Compound; Symmetry; Functional; Result; lab value
BaRh12Si6; #166; r2SCAN; "energy above hull 0.0 meV/atom; cohesive energy 5.79 eV/atom; states at Fermi level 0.51 per eV per atom; unenhanced Sommerfeld coefficient 22.8 mJ/(mol K²); density 8.75 g/cm³"; -
La3Se2S; #139; r²SCAN+rVV10; "energy above hull 12 meV/atom; cohesive energy 5.86 eV/atom; states at Fermi level 0.61 per eV per atom; unenhanced Sommerfeld coefficient 8.58 mJ/(mol K²); density 6.18 g/cm³"; -
LaPdSi; #109; r2SCAN; "energy above hull 0.0 meV/atom; cohesive energy 5.22 eV/atom; states at Fermi level 0.57 per eV per atom; unenhanced Sommerfeld coefficient 4.05 mJ/(mol K²); density 6.75 g/cm³"; -
TaCoB2; #62; r2SCAN; "energy above hull 18 meV/atom; cohesive energy 6.88 eV/atom; states at Fermi level 0.33 per eV per atom; unenhanced Sommerfeld coefficient 3.08 mJ/(mol K²); density 11.56 g/cm³; formation energy with spin-orbit coupling -0.610 eV/atom"; -
VCrB4; #71; r2SCAN; "energy above hull 18 meV/atom; cohesive energy 6.03 eV/atom; states at Fermi level 0.40 per eV per atom; unenhanced Sommerfeld coefficient 5.70 mJ/(mol K²); density 5.14 g/cm³"; -
La3Al3Sn2; #63; r2SCAN; "energy above hull 78 meV/atom; cohesive energy 4.26 eV/atom; states at Fermi level 0.54 per eV per atom; unenhanced Sommerfeld coefficient 10.08 mJ/(mol K²); density 5.42 g/cm³; formation energy with spin-orbit coupling -0.625 eV/atom"; -
Ni2PdPt6; C2/m; r2SCAN; "energy above hull 5 meV/atom; cohesive energy 5.37 eV/atom; states at Fermi level 0.77 per eV per atom; unenhanced Sommerfeld coefficient 16.29 mJ/(mol K²); density 17.74 g/cm³; formation energy with spin-orbit coupling -0.084 eV/atom"; -
Ti2TaNb; #63; r2SCAN; "energy above hull 60 meV/atom; cohesive energy 5.88 eV/atom; states at Fermi level 1.24 per eV per atom; unenhanced Sommerfeld coefficient 11.72 mJ/(mol K²); density 8.66 g/cm³; formation energy with spin-orbit coupling 0.055 eV/atom"; -
Sc3Ru2PtGa3; #189; r2SCAN; "energy above hull 76 meV/atom; cohesive energy 5.07 eV/atom; states at Fermi level 0.60 per eV per atom; unenhanced Sommerfeld coefficient 12.69 mJ/(mol K²); density 8.11 g/cm³; formation energy with spin-orbit coupling -0.751 eV/atom"; -
TaGe; #198; r2SCAN; "energy above hull 18 meV/atom; cohesive energy 6.23 eV/atom; states at Fermi level 0.31 per eV per atom; unenhanced Sommerfeld coefficient 1.46 mJ/(mol K²); density 12.63 g/cm³; formation energy with spin-orbit coupling -0.325 eV/atom"; -
Sc4Co; #141; r2SCAN; "energy above hull 59 meV/atom; cohesive energy 4.23 eV/atom; states at Fermi level 1.02 per eV per atom; unenhanced Sommerfeld coefficient 11.95 mJ/(mol K²); density 3.59 g/cm³"; -
HfZn2Al5; #12; r2SCAN; "energy above hull 66 meV/atom; cohesive energy 3.56 eV/atom; states at Fermi level 0.31 per eV per atom; unenhanced Sommerfeld coefficient 5.92 mJ/(mol K²); density 5.57 g/cm³; formation energy with spin-orbit coupling -0.153 eV/atom"; -
Rh8In; #139; r2SCAN; "energy above hull 67 meV/atom; cohesive energy 5.15 eV/atom; states at Fermi level 1.38 per eV per atom; unenhanced Sommerfeld coefficient 29.34 mJ/(mol K²); density 12.01 g/cm³"; -
Ag3ZnGaAl; #11; r2SCAN; "energy above hull 56 meV/atom; cohesive energy 2.74 eV/atom; states at Fermi level 0.27 per eV per atom; unenhanced Sommerfeld coefficient 3.78 mJ/(mol K²); density 8.23 g/cm³"; -
La8ScIn2; #71; r2SCAN; "energy above hull 85 meV/atom; cohesive energy 3.86 eV/atom; states at Fermi level 1.03 per eV per atom; unenhanced Sommerfeld coefficient 26.7 mJ/(mol K²); density 6.10 g/cm³"; -
U4Re7Si6; #229; r2SCAN; "energy above hull 0.0 meV/atom; cohesive energy 6.52 eV/atom; states at Fermi level 0.51 per eV per atom; unenhanced Sommerfeld coefficient 20.6 mJ/(mol K²); density 14.48 g/cm³; formation energy with spin-orbit coupling -0.526 eV/atom"; -
LiGe; #141; r2SCAN; "energy above hull 34 meV/atom; cohesive energy 3.00 eV/atom; states at Fermi level 0.20 per eV per atom; unenhanced Sommerfeld coefficient 0.96 mJ/(mol K²); density 4.21 g/cm³"; LiGe (I41/a): density = 3.75 g/cm³
SrCrIn5; #123; r2SCAN; "energy above hull 81 meV/atom; cohesive energy 2.68 eV/atom; states at Fermi level 0.38 per eV per atom; unenhanced Sommerfeld coefficient 6.30 mJ/(mol K²); density 6.54 g/cm³"; -
BaAg2Ge2; #139; r2SCAN; "energy above hull 17 meV/atom; cohesive energy 3.47 eV/atom; states at Fermi level 0.35 per eV per atom; unenhanced Sommerfeld coefficient 4.10 mJ/(mol K²); density 7.20 g/cm³"; -
CuAuO2; #194; r2SCAN; "energy above hull 0.0 meV/atom; cohesive energy 3.74 eV/atom; states at Fermi level 0.30 per eV per atom; unenhanced Sommerfeld coefficient 2.80 mJ/(mol K²); density 10.37 g/cm³; formation energy with spin-orbit coupling -0.495 eV/atom"; -
GeNb3Te6; #62; r²SCAN+rVV10; "energy above hull 0.0 meV/atom; cohesive energy 4.49 eV/atom; states at Fermi level 0.32 per eV per atom; unenhanced Sommerfeld coefficient 7.6 mJ/(mol K²); density 6.96 g/cm³; formation energy with spin-orbit coupling -0.544 eV/atom"; -
Hf2Mn2Si2C; C2/m; r2SCAN; "energy above hull 118 meV/atom; cohesive energy 5.77 eV/atom; states at Fermi level 0.41 per eV per atom; unenhanced Sommerfeld coefficient 6.79 mJ/(mol K²); density 9.23 g/cm³; formation energy with spin-orbit coupling -0.604 eV/atom"; -
Y4PdAg3; #25; r2SCAN; "energy above hull 16 meV/atom; cohesive energy 4.11 eV/atom; states at Fermi level 0.66 per eV per atom; unenhanced Sommerfeld coefficient 12.48 mJ/(mol K²); density 6.78 g/cm³"; -
Nb3N; #62; r2SCAN; "energy above hull 76 meV/atom; cohesive energy 6.73 eV/atom; states at Fermi level 0.30 per eV per atom; unenhanced Sommerfeld coefficient 2.80 mJ/(mol K²); density 8.04 g/cm³"; -